With r2SCAN, we obtain for Hf1 Pa1 Rh2 (Fm3̄m) a ρ_calc of 13.52 g/cc, a cohesive energy (E_coh) of 6.51 eV atom⁻¹ and a DOS at EF of 1.528 per eV per atom.